Simulation summary

Ag (Cmcm, orthorhombic) by r²SCAN → density 10.26 g/cm^3, signed distance to the hull of all other phases (positive above) 23 meV atom⁻¹, cohesive energy 2.85 eV/atom, electronic density of states at the Fermi level N(EF) 0.25 per eV per atom [lab value: Ag (Fm-3m): density 10.5 g/cm³ (bulk), cohesive energy 284.9 kJ/mol (enthalpy of atomisation)]
Fe₆Co (R3̄m, rhombohedral), (0001)-oriented surface, film thickness 5.7 Å by PBEsol → total magnetic moment per atom 2.49 μ_B/atom
MgBeS₂ (I4̄2d, tetragonal), missing Be atom, growth conditions most conducive to defect formation by r2SCAN with HSE06 band edges (remark: further charges may be stable) → defect formation energy at the valence band maximum (q = +2) 0.87 eV, defect formation energy at the valence band maximum (q = 0) 2.57 eV, defect formation energy at the valence band maximum (q = -1) 3.76 eV, defect formation energy at the valence band maximum (q = -2) 5.98 eV
MgCN₂ (R3̄m, rhombohedral) by Boltzmann equation in r2SCAN → relative coherence contribution to the lattice thermal conductivity at 300 K (BTE, r2SCAN) 1.05 %, κL anisotropy (max/min) at 300 K from the r²SCAN phonon BTE 1.17, κ_lat along the lowest-conductivity axis (T = 300 K, BTE, r²SCAN) 22.89 W/(m K), average phonon linewidth-to-frequency ratio at 300 K from the Boltzmann transport equation with r2SCAN 1.11 %, BTE-calculated mean phonon thermal conductivity κph at 300 K using the r²SCAN functional 24.19 W/(m K)
LiAgS₄O₁₄ (P1̄, triclinic) by r2SCAN shifted to the HSE06 gap → refractive index extrapolated to infinite wavelength 1.89, ε∞ 3.59, refractive index n (λ = 589 nm) 2.34, zero-frequency electronic birefringence Δn(0) 0.555, birefringence at a wavelength of 589 nm 1.280, direct absorption edge (α = 1 μm⁻¹) 2.34 eV
Ba₃Sc₂H₂O₅ (I4/mmm, tetragonal), 600 K by r²SCAN → median phonon group velocity (heat-carrying modes, minimum-κ direction) 2.2 km s⁻¹, median τ of heat-carrying phonons along the direction of lowest κ 35 ps
Rb3Sr2NpSe6 (C2/m) by r2SCAN+rVV10 → electron effective mass along the a axis 1.3 m0, electron effective mass me* along the b direction 21 m0
La₂Ni₂AsP (P6̄m2, hexagonal) by HSE06 → N(E) within ~0.2 eV of EF 0.189 states/eV per atom
Y₃Ga₅O₁₂ (Ia3̄d, cubic) by r²SCAN → Y-projected mean phonon frequency 186 cm^-1, Ga-projected mean phonon frequency 249 cm^-1, O-projected mean phonon frequency 458 cm^-1
Hf₄N₂O₅ (I4cm, tetragonal) by WC → hole effective mass (harmonic mean over directions) 1.666 m0
MgHf₂O₅ (Cmcm, orthorhombic), native O interstitial, growth conditions most conducive to defect formation by r2SCAN with HSE06 band edges → defect formation energy at the valence band maximum (q = +2) 0.44 eV, defect formation energy at the valence band maximum (q = +1) 0.94 eV, defect formation energy at the valence band maximum (q = 0) 1.70 eV, defect formation energy at the valence band maximum (q = -1) 4.79 eV, defect formation energy at the valence band maximum (q = -2) 8.46 eV
BaCa₂Rh (Cmcm, orthorhombic) by r²SCAN → barium electric field gradient (Vzz) -2.92 ×10²¹ V/m², η of the EFG at Ba 0.80, magnitude of e²qQ/h at the Ba site 16.6 MHz, highest nuclear quadrupole resonance frequency of barium 9.17 MHz, calcium electric field gradient (Vzz) 1.61 ×10²¹ V/m², η of the EFG at Ca 0.04
diamond-cubic Ge, substitutional B next to a monovacancy by HSE06 → Eb for Fermi energy at the valence band edge (energy cost of separating the pair) 0.12 eV, Eb for Fermi energy at mid-gap (energy cost of separating the pair) -0.29 eV, Eb for Fermi energy at the conduction band edge (energy cost of separating the pair) -0.77 eV, Eb for neutral defects (energy cost of separating the pair) 0.12 eV
C₁₂H₁₆Cl₂CuN₈ (C2/c, monoclinic) by r2SCAN+rVV10 → ΔE_hull 251 meV atom⁻¹, cohesive energy 4.56 eV/atom, density 1.72 g/cm^3
Pd₂Se (Pnma, orthorhombic), (100)-oriented surface by r²SCAN → surface formation energy 0.55 J/m2
AcHf₂N₃ (Immm, orthorhombic), (105)-oriented surface by r²SCAN → electron work function 2.46 eV
Cs₂GeSe₃ (C2/m, monoclinic) by r2SCAN+rVV10 → germanium electric field gradient (Vzz) -8.19 ×10²¹ V/m², η of the EFG at Ge 0.78, magnitude of e²qQ/h at the Ge site 38.8 MHz, highest nuclear quadrupole resonance frequency of germanium 6.15 MHz
Mg2GeSe4 (Pnma), Sb on Ge's site, in the growth that favours it most by r2SCAN with HSE06 band edges → E_form (EF at midgap) 0.85 eV
C6ON2S4F (Cmc21) by r2SCAN+rVV10 → ΔE_hull 339 meV atom⁻¹, cohesive energy 5.13 eV/atom, density 2.28 g/cm^3
Sr₃VBr₈ (C222, orthorhombic) by HSE06 → calculated minimum direct energy gap 4.25 eV
chalcopyrite-type ZnSnSb₂ by r2SCAN+rVV10 → ΔE_hull 0.0 meV atom⁻¹, cohesive energy 2.77 eV/atom, density 5.72 g/cm^3, spin-orbit-corrected formation energy per atom -0.082 eV/atom [lab value: density 5.752 g/cm³ (chalcopyrite, X-ray)]
ScRh₂Sb₂ (Pmmn, orthorhombic), Mössbauer signal from 121Sb nuclei by r²SCAN → mean IS (vs. InSb) 0.80 mm/s
SrLa₃O₄Se₃ (Amm2, orthorhombic), (100)-oriented surface, half a plane of SrOSe termination above La by r²SCAN → displacement of surface strontium atoms away from the middle of the slab -0.04 angstrom, displacement of surface oxygen atoms away from the middle of the slab -0.06 angstrom, displacement of surface selenium atoms away from the middle of the slab -0.10 angstrom
Sc5Au2Ga2 (Cmce) by r²SCAN → V/N 20.5 Å^3/atom
BaPd₃ (R3̄m, rhombohedral) by r²SCAN → C11 129 GPa, C12 76.8 GPa, C13 70.5 GPa, C33 144 GPa, C44 33.3 GPa, C14 8.2 GPa
beta-TeO₃, p-type carriers by HSE06 with spin–orbit coupling → maximum power factor divided by relaxation time at 300 K 22 ×10¹⁰ W/(m K² s), maximum power factor divided by relaxation time at 600 K 42 ×10¹⁰ W/(m K² s), maximum power factor divided by relaxation time at 900 K 51 ×10¹⁰ W/(m K² s)
ScMg₂In₄ (Cmmm, orthorhombic) by r²SCAN → ΔHf -0.24 eV/atom
I-42d CuGaSe2(103) on I-42d CuInS2(103), fit 3 by r2SCAN+rVV10 with dielectric-dependent hybrid r2SCAN band edges (remark: not checked against measurements) → barrier height for holes going from CuGaSe₂ to CuInS₂ 0.20 eV, barrier height for electrons going from CuInS₂ to CuGaSe₂ 0.36 eV
Mo16AgAu (C2/m), +1.6% uniaxial strain along [100], other dimensions held by EAM (force field) → elastic strain energy 4.533 meV atom⁻¹, uniaxial stress (tension positive) 5.608 GPa
Na₆Fe₂(CO₃)₄(SO₄) (Fddd, orthorhombic) by r2SCAN+U → magnitude of e²qQ/h at the S site 0.022 MHz, highest nuclear quadrupole resonance frequency of sulfur 0.012 MHz
tetragonal SrTiO₃, migration of the Hf interstitial, +3 charge state, unpaired electrons: 1 by HSE06 → barrier to long-range migration in three dimensions 2.76 eV
LuAlO₃ (Imma, orthorhombic) by HSE06 → calculated bandgap energy 6.29 eV